DFT results

Q: What does r2SCAN give for rhombohedral Ni6Au2NS (R-3m, #166)?
A: The Vzz at the Ni nucleus is 6.03 ×10²¹ V/m², the Ni quadrupolar asymmetry parameter ηQ is 0.34, the unsigned quadrupole coupling constant (QCC) of Ni is 23.6 MHz, the highest Ni NQR frequency is 12.0 MHz, the Vzz at the N nucleus is 1.50 ×10²¹ V/m² and the N quadrupolar asymmetry parameter ηQ is 0.00.